Simulation summary

At the r²SCAN level, AuF4Li (space group C2/c, #15) (remark: without LO-TO splitting) shows a maximum zone-center phonon frequency (no LO-TO splitting) of 589 1/cm.
According to PET-MAD-S 1.6 (machine-learned potential), LiAgF4 (space group P21/c) has an enthalpy of formation of -1.87 eV per atom.